Computed values

The 57Fe Mössbauer resonance in filled skutterudite SmFe4P12 was studied in DFT (r2SCAN), where its isomeric shift of Fe referred to alpha iron equals 0.01 mm/s, its iron quadrupole splitting Δ equals 0.54 mm/s, its principal component of the electric field gradient at the iron site equals 3.24 ×10²¹ V/m² and its iron electric field gradient (EFG) asymmetry parameter equals 0.00.

The 57Fe Mössbauer resonance in tetragonal Ta2FePdSn2 (space group I-42d) was studied in DFT (r2SCAN), where its isomeric shift of Fe referred to alpha iron equals -0.11 mm/s, its iron quadrupole splitting Δ equals 0.14 mm/s, its principal component of the electric field gradient at the iron site equals 0.82 ×10²¹ V/m² and its iron electric field gradient (EFG) asymmetry parameter equals 0.00.